First-principles data

Task: estimate the r2SCAN result for Al2Li3Rh in P-3m1, trigonal.
Answer: unit cell volume 86.82 Å³ and number of formula units Z 1

Q: What does PBEsol give for AgAuS in Fddd?
A: The unit cell volume is 967.1 Å³, the number of formula units Z is 16 and the volume per atom is 20.15 Å³.

Task: estimate the r2SCANh result for In24S48Sc7Y in R3, rhombohedral.
Answer: unit cell volume (hexagonal axes) 5285 Å³ and number of formula units Z 3

Q: What does r2SCAN+U+rVV10 give for TlAgFe2Br8 in C2/m?
A: The unit cell volume (24 atoms) is 771.6 Å³.

Task: estimate the r2SCAN result for CuSiO in C222.
Answer: unit cell volume 1973 Å³ and number of atoms in the cell 144

Q: What does rev-vdW-DF2 give for Hf5S3Se7 in Cm, monoclinic?
A: The unit cell volume is 717.9 Å³ and the number of atoms in the cell is 30.

Q: What does GFN1-xTB (tight binding) give for CSi in Imm2, orthorhombic?
A: The unit cell volume is 97.06 Å³ and the number of atoms in the cell is 8.

Task: estimate the r2SCAN+SOC result for LaScS2 in P4/mmm.
Answer: unit cell volume 89.08 Å³ and number of formula units Z 1

Q: What does PBE give for NaO10Sr2Ta3 in P4/mmm, tetragonal?
A: The unit cell volume is 238.0 Å³ and the number of atoms in the cell is 16.

Q: What does LAK give for IrRhTaZn in I-4m2, tetragonal?
A: The unit cell volume (Z = 2) is 121.8 Å³.

Task: estimate the r2SCAN+rVV10 result for Ag2Cl4HfI2 in P2/c, monoclinic.
Answer: unit cell volume 1055 Å³ and number of atoms in the cell 36

Task: estimate the PET-OMat-S (machine-learned potential) result for AlIn2N7Sc4 in Imm2, orthorhombic.
Answer: unit cell volume (Z = 2) 323.9 Å³

Q: What does MACE-MPA-0 (machine-learned potential) give for InScSe2 in I4/mcm?
A: The unit cell volume is 455.4 Å³ and the number of formula units Z is 4.

Q: What does PBE give for Sm6Co2Al in Immm?
A: The unit cell volume (36 atoms) is 936.4 Å³ and the volume per atom is 26.01 Å³.

Q: What does r2SCAN give for GeMo7Se39Ta13 in Pm, monoclinic?
A: The unit cell volume (Z = 1) is 1366 Å³ and the volume per atom is 22.76 Å³.

Task: estimate the PET-OMAD-S (machine-learned potential) result for KH2N in P21/m.
Answer: unit cell volume (8 atoms) 102.9 Å³